DFT results

When Au1 Eu2 Ge3(111) surface (space group Fmmm, #69) (AuGe termination above 2 Eu) is calculated with DFT-r2SCAN, the sphere-integrated magnetic moment of the topmost europium atoms is 6.85 μ_B.

We ran r²SCAN+rVV10 on Dy(10-10) covered by Zr3Si(100) and found that its work of separation W_sep is 2.77 J m⁻², its shortest film–substrate distance is 2.83 angstrom and its work function of Zr3Si minus that of Dy is 0.32 eV.

When the 119Sn Mössbauer spectrum of SnGeS2 (space group Pmm2) is calculated with DFT-r2SCAN, the isomer shift at Sn nuclei (CaSnO3 or SnO2 standard) is 3.72 mm/s, the Mössbauer quadrupole splitting of tin is -0.48 mm/s, the electric field gradient Vzz at Sn is 5.52 ×10²¹ V/m² and the Sn-site field-gradient asymmetry parameter is 0.50.

We ran r²SCAN+rVV10 on Sm2O2Se(01-11) covered by Tm(0001) (remark: this method failed a lab check: work of separation) and found that its work of separation W_sep is 1.51 J m⁻².

When Ga3AlCl6 (space group Cmc21) is calculated with r²SCAN+rVV10, the volume is 28.0 Å^3/atom.

When Li1 O3 Sc2 (space group P63/mmc, #194) is calculated with DFT-r2SCAN (remark: the magnetic order is undecided), the magnetization M is 0.00 Bohr magnetons per atom.

We ran DFT-HSE06 on Al2 N1 P1 (space group P3m1, #156) and found that its computed Eg is 0.61 eV.

When AgCu2MnSe4 (space group I-42m) is calculated with DFT-r2SCAN, the Ag phonon band center is 81 cm⁻¹, the Cu phonon band center is 133 cm⁻¹, the Mn phonon band center is 187 cm⁻¹ and the Se phonon band center is 137 cm⁻¹.

We ran MACE-MPA-0 (machine-learned potential) on Au4 Ga1 Sc2 Zn1 (space group P4/mmm, #123) and found that its VRH shear modulus G is 17.90 GPa, its E_Hill is 50.59 GPa, its elastic modulus C11 is 131.3 GPa, its elastic modulus C12 is 70.22 GPa, its elastic modulus C13 is 90.80 GPa and its elastic modulus C33 is 105.8 GPa.

We ran DFT-r2SCAN on Al3 Co1 Cu2 Hf2 Zr1 (space group Amm2, #38) and found that its average atomic basin volume of hafnium from Bader analysis is 14.9 Å^3, its average atomic basin volume of zirconium from Bader analysis is 14.7 Å^3, its average atomic basin volume of cobalt from Bader analysis is 25.0 Å^3, its average atomic basin volume of copper from Bader analysis is 22.1 Å^3 and its average atomic basin volume of aluminum from Bader analysis is 9.9 Å^3.

We ran r²SCAN with HSE06 band edges on an interstitial H atom (H_i) in O5 Si1 Sr1 Ti1 (space group C2/c, #15) (in the growth that favours it most) (remark: further charges may be stable) and found that its defect formation energy with EF halfway between the VBM and CBM is -0.17 eV.

When Hf3TiRh4Si4 (space group P-1) is calculated with DFT-r2SCAN, the ρ_calc is 10.00 g/cm3, the average nearest-neighbor distance ⟨dNN⟩ is 2.511 angstrom, the a-axis length is 7.509 angstrom, the b-axis lattice constant is 7.515 angstrom and the unit-cell edge length c is 8.324 angstrom.

We ran DFT-r2SCAN on TbTaO4 (space group C2/c) and found that its bulk modulus B0 is 166 GPa.

We ran DFT-r2SCAN on Au1 Mg1 Pd3 (space group C2/c, #15) and found that its electric field gradient Vzz at Mg is -0.27 ×10²¹ V/m², its Mg-site field-gradient asymmetry parameter is 0.28, its absolute value of eQV_zz/h at the magnesium nucleus is 1.32 MHz and its highest nuclear quadrupole resonance frequency of magnesium is 0.390 MHz.

We ran DFT-r2SCAN on RuZn15 (space group P-6m2) and found that its E_form is -0.04 eV atom⁻¹.

When LuNi2Al5 (space group Immm) is calculated with MACE-MPA-0 (machine-learned potential), the E_form is -0.54 eV atom⁻¹.

We ran DFT-r2SCAN on Ca1 Mg5 Sr4 (space group P4/mmm, #123) and found that its shear modulus is 13.1 GPa, its modulus of elasticity in tension is 32.7 GPa, its Poisson's coefficient ν is 0.25, its ρ_calc is 2.37 g/cm3, its B is 21.5 GPa and its A^U is 2.2.

When Nb2 S1 Te3 (space group P3m1, #156) is calculated with r²SCAN+rVV10, the E_form is -0.69 eV atom⁻¹.

We ran DFT-r2SCAN on In1 Pt6 W1 (space group P4/mmm, #123) and found that its average Bader charge of W is 1.43 e, its average Bader charge of Pt is -0.42 e and its average Bader charge of In is 1.07 e.

When Cr1 Ga1 Te3 (space group P21/m, #11) is calculated with DFT-HSE06, the computed lowest direct bandgap is 0.53 eV.

When N2 Zr3 (space group P-3m1, #164) is calculated with DFT-r2SCAN, the interband imaginary permittivity ε″ at 0.5 eV is 43, the interband imaginary permittivity ε″ at 0.75 eV is 43, the interband imaginary permittivity ε″ at 1 eV is 49, the interband imaginary permittivity ε″ at 1.25 eV is 25, the interband imaginary permittivity ε″ at 1.5 eV is 20 and the interband imaginary permittivity ε″ at 2 eV is 25.

When monolayer ZrSeS stacked on monolayer MoTe2 is calculated with r²SCAN+rVV10, the adhesion energy is 15.7 meV/Å², the interlayer distance is 3.54 angstrom and the interfacial dipole step ΔV is 0.198 eV.

When a film of Bi2Se3O10(110) on Sr3As4(010) is calculated with r²SCAN+rVV10 with HSE06 band edges, the valence-band offset (Bi2Se3O10 minus Sr3As4) is -3.75 eV.

We ran DFT-r2SCAN on Br5 Ca4 P1 (space group C2/m, #12) and found that its volume is 30.7 Å^3/atom.